Calculated properties

At the r²SCAN level, MgNi6Al3 (P21/m) shows an EFG Vzz (Mg) of 0.34 ×10²¹ V/m², a (Vxx − Vyy)/Vzz at the Mg site of 0.40, a Mg quadrupolar coupling constant CQ (absolute value) of 1.64 MHz and a Mg NQR frequency ν_NQR (highest line) of 0.478 MHz.
At the r²SCAN level, TaNb2Ga (P4/mmm) shows an EFG Vzz (Ta) of 6.54 ×10²¹ V/m², a (Vxx − Vyy)/Vzz at the Ta site of 0.00, a Ta quadrupolar coupling constant CQ (absolute value) of 502 MHz, a Ta NQR frequency ν_NQR (highest line) of 108 MHz, an EFG Vzz (Nb) of 2.41 ×10²¹ V/m² and a (Vxx − Vyy)/Vzz at the Nb site of 0.00.
According to r²SCAN, AcAg2F6 (C2/m) has an EFG Vzz (Ag) of 4.46 ×10²¹ V/m², a (Vxx − Vyy)/Vzz at the Ag site of 0.31, an EFG Vzz (Ac) of -9.98 ×10²¹ V/m² and a (Vxx − Vyy)/Vzz at the Ac site of 0.16.
According to r²SCAN, Ti2NbPt3 (Imma) has an EFG Vzz (Nb) of 0.82 ×10²¹ V/m², a Nb quadrupolar coupling constant CQ (absolute value) of 6.37 MHz and a Nb NQR frequency ν_NQR (highest line) of 1.06 MHz.
At the r²SCAN level, Sr2Ir4SnSb3 (P-4m2) shows an EFG Vzz (Sr) of 2.23 ×10²¹ V/m², a (Vxx − Vyy)/Vzz at the Sr site of 0.38, a Sr quadrupolar coupling constant CQ (absolute value) of 16.4 MHz, a Sr NQR frequency ν_NQR (highest line) of 2.70 MHz, an EFG Vzz (Sn) of -12.9 ×10²¹ V/m² and a (Vxx − Vyy)/Vzz at the Sn site of 0.00.
At the r2SCAN+U+rVV10 level, Tl2MnCl4 (P21/m) shows an EFG Vzz (Mn) of -1.21 ×10²¹ V/m², a (Vxx − Vyy)/Vzz at the Mn site of 0.44, a Mn quadrupolar coupling constant CQ (absolute value) of 9.65 MHz and a Mn NQR frequency ν_NQR (highest line) of 2.80 MHz.
According to r²SCAN, BiP2O6 (Cmcm) has an EFG Vzz (Bi) of -155 ×10²¹ V/m², a (Vxx − Vyy)/Vzz at the Bi site of 0.23, a Bi quadrupolar coupling constant CQ (absolute value) of 1577 MHz, a Bi NQR frequency ν_NQR (highest line) of 262 MHz, an EFG Vzz (P) of -7.64 ×10²¹ V/m² and a (Vxx − Vyy)/Vzz at the P site of 0.29.
At the r²SCAN level, Zr4NiSi4 (C2/m) shows an EFG Vzz (Ni) of -3.86 ×10²¹ V/m², a (Vxx − Vyy)/Vzz at the Ni site of 0.71, a Ni quadrupolar coupling constant CQ (absolute value) of 15.1 MHz and a Ni NQR frequency ν_NQR (highest line) of 8.17 MHz.
According to r²SCAN, BaCuSn2S4 (Cmcm) has an EFG Vzz (Ba) of 3.73 ×10²¹ V/m², a (Vxx − Vyy)/Vzz at the Ba site of 0.18, a Ba quadrupolar coupling constant CQ (absolute value) of 21.3 MHz, a Ba NQR frequency ν_NQR (highest line) of 10.7 MHz, an EFG Vzz (Cu) of -2.65 ×10²¹ V/m² and a (Vxx − Vyy)/Vzz at the Cu site of 0.08.
According to r2SCAN+rVV10, ordered Sn0.5Ge0.5Se (Pmn21) has an EFG Vzz (Sn) of -12.0 ×10²¹ V/m², a (Vxx − Vyy)/Vzz at the Sn site of 0.35, an EFG Vzz (Ge) of -7.49 ×10²¹ V/m², a (Vxx − Vyy)/Vzz at the Ge site of 0.16, a Ge quadrupolar coupling constant CQ (absolute value) of 35.5 MHz and a Ge NQR frequency ν_NQR (highest line) of 5.90 MHz.
According to r2SCAN+rVV10, Ca5Sn2As6 (Pbam) has an EFG Vzz (Sn) of -2.55 ×10²¹ V/m² and a (Vxx − Vyy)/Vzz at the Sn site of 0.74.
According to r²SCAN, Mg2IrZn (Pmmn) has an EFG Vzz (Mg) of 0.81 ×10²¹ V/m², a (Vxx − Vyy)/Vzz at the Mg site of 0.44, a Mg quadrupolar coupling constant CQ (absolute value) of 3.88 MHz, a Mg NQR frequency ν_NQR (highest line) of 1.12 MHz, an EFG Vzz (Zn) of 4.68 ×10²¹ V/m² and a (Vxx − Vyy)/Vzz at the Zn site of 0.22.